Q: What does PBEsol give for diamond-cubic Ge (Fd-3m) (-0.75% biaxial strain in the (001) plane)?
A: The Voigt–Reuss–Hill shear modulus is 48.83 GPa, the Hill Young's modulus E$_{H}$ is 119.2 GPa, the total energy per atom referenced to zero strain is 1.132 meV/atom, the half-trace of the in-plane stress tensor (compression negative) is -0.975 GPa, the polycrystalline Poisson's ratio ν (Hill average) is 0.221 and the longitudinal sound speed in the polycrystalline material is 5.051 km/s.
When unstrained Ge (Fd-3m) is measured, the shear modulus is 54.8 GPa, the Young's modulus is 138 GPa and the longitudinal speed of sound is 5400 m/s (low frequency). When unstrained Ge (diamond, Fd-3m) is measured, the Poisson's ratio is 0.26 (300 K).

Task: estimate the PBE result for NaI (Fm-3m).
Answer: Voigt–Reuss–Hill shear modulus 8.36 GPa, Hill Young's modulus E$_{H}$ 21.19 GPa, C$_{11}$ 29.68 GPa, C$_{12}$ 7.92 GPa and C$_{44}$ 7.00 GPa
In experiments on it, the shear modulus is 8.4 GPa, the Young's modulus is 22 GPa, the C11 is 30.2 GPa (cubic, single crystal, 298 K), the C12 is 8.9 GPa (NaCl type, single crystal, 298 K) and the C44 is 7.2 GPa (single crystal).

Task: estimate the PBEsol result for MgZnO2 (P4/mmm).
Answer: Voigt–Reuss–Hill shear modulus 96.42 GPa, Hill Young's modulus E$_{H}$ 244.2 GPa, maximum phonon frequency at Γ (simulation cell) 498.6 cm^-1, E$_{mix}$ (ref. MgO and ZnO, both Fm$\bar{3}$m) -8.211 meV/atom, polycrystalline Poisson's ratio ν (Hill average) 0.267 and longitudinal sound speed in the polycrystalline material 7.572 km/s

Q: What does PET-OMAD-S (machine-learned potential) give for Zr$_{3}$TiN$_{4}$ (Pm$\bar{3}$m, cubic)?
A: The Voigt–Reuss–Hill shear modulus is 135.4 GPa, the Hill Young's modulus E$_{H}$ is 342.0 GPa, the maximum phonon frequency at Γ (simulation cell) is 528.6 cm^-1, the E$_{mix}$ (ref. TiN and ZrN, both Fm$\bar{3}$m) is 51.50 meV/atom, the polycrystalline Poisson's ratio ν (Hill average) is 0.263 and the longitudinal sound speed in the polycrystalline material is 7.774 km/s.

Q: What does PET-MAD-S 1.6 (machine-learned potential) give for SiRuGe (P4/nmm)?
A: The Voigt–Reuss–Hill shear modulus is 72.77 GPa, the Hill Young's modulus E$_{H}$ is 186.1 GPa, the C$_{11}$ is 241.9 GPa, the C$_{12}$ is 105.7 GPa, the C$_{13}$ is 65.52 GPa and the C$_{33}$ is 302.3 GPa.

Task: estimate the PBE result for A-type Lu2O3 (P-3m1).
Answer: Voigt–Reuss–Hill shear modulus 43.64 GPa, Hill Young's modulus E$_{H}$ 119.7 GPa, C$_{11}$ 267.5 GPa, C$_{12}$ 150.8 GPa and C$_{13}$ 102.3 GPa
Measurements on Lu2O3 (Ia-3) find a Young's modulus of 200 GPa (ceramic). Measurements on Lu2O3 (Mn2O3 type, Ia-3) find a shear modulus of 69.31 GPa (polycrystal, 293 K, 96% dense, resonance).

Q: What does LDA give for LaSc$_{3}$P$_{4}$ (Pm$\bar{3}$m, cubic)?
A: The Voigt–Reuss–Hill shear modulus is 58.06 GPa, the Hill Young's modulus E$_{H}$ is 144.4 GPa, the maximum phonon frequency at Γ (simulation cell) is 372.2 cm^-1, the polycrystalline Poisson's ratio ν (Hill average) is 0.244, the longitudinal sound speed in the polycrystalline material is 6.436 km/s and the transverse acoustic velocity v$_{T}$ in polycrystalline form is 3.747 km/s.

Q: What does PBE give for Si$_{4}$GeC$_{3}$ (P$\bar{4}$3m, cubic)?
A: The Voigt–Reuss–Hill shear modulus is 107.7 GPa, the Hill Young's modulus E$_{H}$ is 261.5 GPa, the E$_{mix}$ (ref. SiGe and SiC, both F$\bar{4}$3m) is 403.3 meV/atom, the polycrystalline Poisson's ratio ν (Hill average) is 0.214, the hardness (Vickers, empirical estimate) is 16.26 GPa and the longitudinal sound speed in the polycrystalline material is 9.111 km/s.